Calculated properties

r2SCAN+rVV10 predicts that YbCO in C2/m (remark: the magnetic order is undecided) has a total magnetic moment per formula unit of 1.00 μB.
r2SCAN+rVV10 gives Ca3Fe2O4Br2 in I4/mmm a total magnetic moment per formula unit of 0.00 μB.
DFT (LDA) predicts that Ni$_2$CoMn in I4/mmm has a total magnetic moment per formula unit of 4.47 μB.
SCAN predicts that VNbO4 in F222 (remark: another spin order may be lower) has a total magnetic moment per formula unit of 1.98 μB.
DFT-r2SCAN gives VMn2As4 in C2/m a total magnetic moment per formula unit of 0.00 μB.
DFT-r2SCAN gives Ag3Cd2 in C2/m a total magnetic moment per formula unit of 0.00 μB.
DFT-r2SCAN predicts that NbZrMnN$_2$ in P4/nmm has a total magnetic moment per formula unit of 0.00 μB.
DFT-r2SCAN predicts that CaSiB in P-6m2 has a total magnetic moment per formula unit of 0.00 μB.
DFT-r2SCAN gives Mg$_3$NaSbO$_6$ in C2 a total magnetic moment per formula unit of 0.00 μB.
DFT-HSE06 predicts that Mn$_{16}$BeSr$_7$F$_{48}$ in P31m (remark: the magnetic order is undecided) has a total magnetic moment per formula unit of 0.00 μB.
DFT-r2SCAN gives barium manganese arsenide in I4/mmm (remark: in its own antiferromagnetic order) a total magnetic moment per formula unit of 0.00 μB.
revTPSS predicts that MnPSe3 in R-3 (remark: it relaxed far from the starting structure; in its own antiferromagnetic order) has a total magnetic moment per formula unit of 0.00 μB.